Simulation summary

Compound & Symmetry & Theory & Remark & Result \\
\hline
BiCuOSe & P4/nmm & HSE06+SOC & - & undoped Seebeck coefficient (600 K) -328 μV/K; undoped Seebeck coefficient (900 K) -253 μV/K \\
NbSe$_2$Cl$_2$ & No. 2 & r²SCAN+SOC & The undoped crystal's own electrons and holes change the coefficient by 10 μV/K or more up to 10¹⁸ per cm³ at 900 K, and the second set's often at heavier doping and lower temperature too. Those values hang on the gap, and on giving electrons and holes the same relaxation time. r2SCAN usually makes a gap too narrow. HSE06 gives these bands a gap of 1.87 eV & undoped Seebeck coefficient (600 K) -322 μV/K; undoped Seebeck coefficient (900 K) -260 μV/K \\
Pt$_5$PbSi & No. 123 & r²SCAN+SOC & The undoped crystal's own electrons and holes change the coefficient by 10 μV/K or more up to 10²¹ per cm³ at 300 K, up to 10²¹ at 600 K and up to 10²¹ at 900 K, and the second set's often at heavier doping and lower temperature too. Those values, of which some even have their sign reversed, hang on the overlap, and on giving electrons and holes the same relaxation time. HSE06 gives these bands no gap & undoped Seebeck coefficient (300 K) -5 μV/K; undoped Seebeck coefficient (600 K) -8 μV/K; undoped Seebeck coefficient (900 K) -10 μV/K \\
Ba$_5$Bi$_2$OSe & No. 123 & r²SCAN+SOC & The undoped crystal's own electrons and holes change the coefficient by 10 μV/K or more up to 10¹⁸ per cm³ at 600 K and up to 10¹⁹ at 900 K, and the second set's often at heavier doping and lower temperature too. Those values hang on the gap, and on giving electrons and holes the same relaxation time. r2SCAN usually makes a gap too narrow. HSE06 gives these bands a gap of 0.44 eV & undoped Seebeck coefficient (a, 300 K) 139 μV/K; undoped Seebeck coefficient (a, 600 K) 95 μV/K; undoped Seebeck coefficient (a, 900 K) 71 μV/K; undoped Seebeck coefficient (c, 300 K) -286 μV/K; undoped Seebeck coefficient (c, 600 K) -255 μV/K; undoped Seebeck coefficient (c, 900 K) -192 μV/K \\
Cd3Te2Se & Cc & r²SCAN+SOC & The undoped crystal's own electrons and holes change the coefficient by 10 μV/K or more up to 10¹⁸ per cm³ at 900 K, and the second set's often at heavier doping and lower temperature too. Those values hang on the gap, and on giving electrons and holes the same relaxation time. r2SCAN usually makes a gap too narrow. HSE06 gives these bands a gap of 1.23 eV & undoped Seebeck coefficient (best conducting, 600 K) -515 μV/K; undoped Seebeck coefficient (best conducting, 900 K) -344 μV/K; undoped Seebeck coefficient (second, 600 K) -568 μV/K; undoped Seebeck coefficient (second, 900 K) -375 μV/K; undoped Seebeck coefficient (third, 600 K) -575 μV/K; undoped Seebeck coefficient (third, 900 K) -384 μV/K \\
BiMgTeO$_6$ & No. 163 & r²SCAN+SOC & The undoped crystal's own electrons and holes change the coefficient by 10 μV/K or more up to 10²¹ per cm³ at 300 K, up to 10²¹ at 600 K and up to 10²¹ at 900 K, and the second set's often at heavier doping and lower temperature too. Those values hang on the overlap, and on giving electrons and holes the same relaxation time. r2SCAN can close a real gap. HSE06 gives these bands no gap & undoped Seebeck coefficient (a, 300 K) -3 μV/K; undoped Seebeck coefficient (a, 600 K) 4 μV/K; undoped Seebeck coefficient (a, 900 K) 10 μV/K; undoped Seebeck coefficient (c, 300 K) 11 μV/K; undoped Seebeck coefficient (c, 600 K) 10 μV/K; undoped Seebeck coefficient (c, 900 K) 13 μV/K \\
copper gallium diselenide & No. 156 & r²SCAN+SOC & The undoped crystal's own electrons and holes change the coefficient by 10 μV/K or more up to 10²⁰ per cm³ at 300 K, up to 10²¹ at 600 K and up to 10²¹ at 900 K, and the second set's often at heavier doping and lower temperature too. Those values, of which some even have their sign reversed, hang on the overlap, and on giving electrons and holes the same relaxation time. r2SCAN can close a real gap. HSE06 gives these bands no gap & undoped Seebeck coefficient (a, 300 K) -21 μV/K; undoped Seebeck coefficient (a, 600 K) -10 μV/K; undoped Seebeck coefficient (a, 900 K) -18 μV/K; undoped Seebeck coefficient (c, 300 K) -61 μV/K; undoped Seebeck coefficient (c, 600 K) -66 μV/K; undoped Seebeck coefficient (c, 900 K) -70 μV/K \\
W$_3$MoSe$_4$S$_4$ & No. 187 & r²SCAN+SOC & The undoped crystal's own electrons and holes change the coefficient by 10 μV/K or more up to 10¹⁹ per cm³ at 900 K, and the second set's often at heavier doping and lower temperature too. Those values hang on the gap, and on giving electrons and holes the same relaxation time. r2SCAN usually makes a gap too narrow. HSE06 gives these bands a gap of 0.95 eV & undoped Seebeck coefficient (600 K) -197 μV/K; undoped Seebeck coefficient (900 K) -159 μV/K \\
Rb$_2$GeSe$_3$ & No. 12 & r²SCAN+SOC & - & undoped Seebeck coefficient (900 K) -673 μV/K \\
CaNb$_2$O$_4$ & No. 57 & r²SCAN+SOC & - & undoped Seebeck coefficient (a, 900 K) 455 μV/K; undoped Seebeck coefficient (c, 900 K) 389 μV/K \\
Ba2CaP2 & P21/c & r²SCAN+SOC & - & undoped Seebeck coefficient (best conducting, 900 K) -893 μV/K; undoped Seebeck coefficient (third, 900 K) -317 μV/K \\
Zr$_2$TiSe$_6$ & No. 12 & HSE06+SOC & - & undoped Seebeck coefficient (best conducting, 300 K) 291 μV/K; undoped Seebeck coefficient (best conducting, 600 K) 64 μV/K; undoped Seebeck coefficient (best conducting, 900 K) 11 μV/K; undoped Seebeck coefficient (second, 300 K) 277 μV/K; undoped Seebeck coefficient (second, 600 K) 143 μV/K; undoped Seebeck coefficient (second, 900 K) 102 μV/K \\
CuInTeS & No. 160 & r²SCAN+SOC & The undoped crystal's own electrons and holes change the coefficient by 10 μV/K or more up to 10²¹ per cm³ at 300 K, up to 10²¹ at 600 K and up to 10²¹ at 900 K, and the second set's often at heavier doping and lower temperature too. Those values, of which some even have their sign reversed, hang on the overlap, and on giving electrons and holes the same relaxation time. r2SCAN can close a real gap. HSE06 gives these bands no gap & undoped Seebeck coefficient (a, 300 K) -6 μV/K; undoped Seebeck coefficient (a, 600 K) -17 μV/K; undoped Seebeck coefficient (a, 900 K) -18 μV/K; undoped Seebeck coefficient (c, 300 K) -40 μV/K; undoped Seebeck coefficient (c, 600 K) -80 μV/K; undoped Seebeck coefficient (c, 900 K) -105 μV/K \\
zinc orthotitanate & No. 74 & r²SCAN+SOC & - & undoped Seebeck coefficient (a, 900 K) -77 μV/K; undoped Seebeck coefficient (b, 900 K) -686 μV/K; undoped Seebeck coefficient (c, 900 K) 408 μV/K \\
P-phase copper(I) tetrathiomolybdate & - & HSE06+SOC & - & undoped Seebeck coefficient (900 K) 177 μV/K \\
potassium monophosphide & No. 19 & r²SCAN+SOC & - & undoped Seebeck coefficient (a, 900 K) -273 μV/K; undoped Seebeck coefficient (b, 900 K) -166 μV/K; undoped Seebeck coefficient (c, 900 K) -730 μV/K \\